DFT results

YNi₂In₃ (space group Cmcm) was studied in r²SCAN, where its electronic DOS at the Fermi energy equals 0.52 per eV per atom.

NaMo₆Br₁₃ (space group P1̄) was studied in r2SCAN+U+rVV10, where its E_hull equals 278 meV/atom and its volumetric mass density equals 4.92 g/cc.

Within r²SCAN, La₂Pd₃CuAs₄ (space group P4̄m2) is found to have a Cu quadrupolar coupling magnitude of 2.89 MHz and a highest pure quadrupole resonance frequency of copper of 1.44 MHz.

Within r²SCAN, RuPdZnGa (space group Pmmm) is found to have a Ru 4d projected DOS at the Fermi level (states/eV per Ru atom) of 0.90, a Pd 4d projected DOS at the Fermi level (states/eV per Pd atom) of 0.13, a Zn 3d projected DOS at the Fermi level (states/eV per Zn atom) of 0.025, a Ga 4s projected DOS at the Fermi level (states/eV per Ga atom) of 0.015 and a Ga 4p projected DOS at the Fermi level (states/eV per Ga atom) of 0.13.

Within r2SCAN+rVV10, C₃₂H₃₆AsClNO₄Rh (space group P1) is found to have an enthalpy of formation of -0.15 eV/atom.

Within r2SCAN shifted to the HSE06 gap + spin-orbit coupling, KPaO₂S (space group P4mm) is found to have a long-wavelength refractive index of 2.10, an ε∞ of 4.39, a refractive index n (λ = 589 nm) of 2.18, a long-wavelength refractive-index anisotropy of 0.259, a double refraction for 589 nm light of 0.329 and an Abbe number Vd of 17.

A (100) film of MgLa2P2 (about 12 Å thick (on the ordered crystal's own axes), with Sc for the outermost La) was studied in PBEsol+SOC, where its density of states N(E) averaged over approximately EF ± 0.2 eV equals 0.565 states/eV per atom.

Y₃Ni₈Al (space group R3m) was studied in r²SCAN, where its Vzz at the Al nucleus equals -0.43 ×10²¹ V/m², its (Vxx − Vyy)/Vzz at the Al site equals 0.00, its Al quadrupolar coupling magnitude equals 1.53 MHz and its highest pure quadrupole resonance frequency of aluminum equals 0.460 MHz.

Within HSE06, a defect pair of Hf-site Sr and an interstitial H atom in HfZrO₄ (space group Pc) (an ordered alloy) (remark: the host may rearrange around Sr_Hf–H_i(+1)) is found to have a metastable donor level (1+/0) above Ev of 1.31 eV and a metastable donor level (1+/0) below Ec of 4.28 eV.

Sc₄P₃Se (space group Cmmm) was studied in r²SCAN, where its ħΩ_p equals 4.0 eV, its vF,rms equals 0.71 ×10⁶ m/s, its DOS at EF summed over both spin channels equals 0.23 per eV per atom, its electron-phonon coupling strength equals 0.18, its transport electron-phonon coupling constant equals 0.22 and its energy below which phonons contribute 50% of the transport coupling constant λtr equals 28 meV.

Within r2SCAN+rVV10, the (110) surface of KGe2N3 (space group Cmc21) is found to have a surface ionization potential (IP) of 3.94 eV.

NbRh₄Al (space group F4̄3m) (on the lattice of NbCo4Al) was studied in PET-OMat-S (machine-learned potential), where its G_Hill equals 184.4 GPa, its aggregate Young's modulus Y (VRH) equals 502.4 GPa, its elastic stiffness coefficient c11 equals 802.0 GPa, its elastic stiffness coefficient c12 equals 510.2 GPa, its elastic stiffness coefficient c44 equals 215.6 GPa and its Hill-averaged Poisson ratio equals 0.362.

CaBePF (space group P4/nmm) was studied in r²SCAN, where its shortest Be–P distance equals 2.24 Å and its shortest Ca–F distance equals 2.30 Å.

LaLi₅ (space group F4̄3m) was studied in HSE06, where its density of states N(E) averaged over approximately EF ± 0.2 eV equals 0.474 states/eV per atom, its G_Hill equals 8.64 GPa, its aggregate Young's modulus Y (VRH) equals 22.28 GPa, its elastic stiffness coefficient c11 equals 28.89 GPa, its elastic stiffness coefficient c12 equals 12.08 GPa and its elastic stiffness coefficient c44 equals 8.79 GPa.

CsCl-type RhGa was studied in MS2, where its density of states N(E) averaged over approximately EF ± 0.4 eV equals 0.422 states/eV per atom.

K2NaCdBr5 (space group Cmc21) was studied in r2SCAN+rVV10, where its me* equals 0.42 m₀.